Computed values

Ti6FeZn [#139]; r²SCAN; avg. spin mag. moment per Fe integration sphere: 1.72 μB